When Ba3TeO6 (space group P21/c) is calculated with r²SCAN, the stiffness coefficient c11 is 147 GPa, the stiffness coefficient c12 is 104 GPa, the stiffness coefficient c13 is 67.2 GPa, the stiffness coefficient c22 is 134 GPa, the stiffness coefficient c23 is 53.7 GPa and the stiffness coefficient c33 is 173 GPa.
When Co3Ga2Al (space group P4/mmm) is calculated with r²SCAN, the stiffness coefficient c11 is 255 GPa, the stiffness coefficient c12 is 150 GPa, the stiffness coefficient c13 is 135 GPa, the stiffness coefficient c33 is 325 GPa, the stiffness coefficient c44 is 133 GPa and the stiffness coefficient c66 is 144 GPa.
We ran r²SCAN on Sc6AsP3S2 (space group C2/m) and found that its stiffness coefficient c44 is 93.6 GPa, its stiffness coefficient c55 is 64.0 GPa, its stiffness coefficient c66 is 60.3 GPa, its stiffness coefficient c15 is 15.7 GPa, its stiffness coefficient c25 is -8.1 GPa and its stiffness coefficient c35 is -6.2 GPa.
When Zr7N8 (space group P-1) is calculated with r²SCAN, the stiffness coefficient c44 is 151 GPa, the stiffness coefficient c55 is 161 GPa, the stiffness coefficient c66 is 152 GPa, the stiffness coefficient c14 is 1.9 GPa, the stiffness coefficient c15 is -16.2 GPa and the stiffness coefficient c16 is -10.6 GPa.